* cubic RhGaSb (F-43m, No. 216): r²SCAN nearest neighbours (Rh–Ga) 2.65 Å, nearest neighbours (Rh–Sb) 2.65 Å
* tetragonal Ta5As4 (I4/m, No. 87): r²SCAN colour CIELAB (L*) 75, colour CIELAB (a*) 0.00, colour CIELAB (b*) 3, colour CIELAB (C*) 3
* Zr2Fe3Ga4 (Fmmm): r²SCAN magnetisation 0.44 T, spin polarisation at Fermi level 35 %
* FeV2O6 (C2/m): HSE sizes of the largest moments within atomic spheres (Fe) 3.38 μB
* monoclinic Sr2UNpO6 (P21/c, No. 14): r²SCAN+U electrons per atom (filled shells, U 6d) 1.5, band centre from the valence band top (filled shells, U 6d) -5.10 eV, electrons per atom (filled shells, U 5f) 2.8, band centre from the valence band top (filled shells, U 5f) -1.37 eV, electrons per atom (filled shells, Np 6d) 1.5, band centre from the valence band top (filled shells, Np 6d) -5.09 eV
* tetragonal Rh3Si (P4/mmm, No. 123): r²SCAN (remark: doubtful) formation energy -0.4 eV per atom
* Fm-3m PrH2(111) on P-6m2 GaSe(0001): r²SCAN+rVV10 with HSE06 band edges (remark: this method failed a lab check: a barrier's change between two metals on one substrate; 4f levels left out) electron barrier 0.12 eV, hole barrier 1.66 eV
* tetragonal ThAgPO (P4/nmm, No. 129): r²SCAN electronic permittivity 12.8, ionic permittivity 27.2, refractive index 3.58, birefringence 0.620, reflectance below the gap 0.318, electronic polarisability 13.3 Å³ per formula unit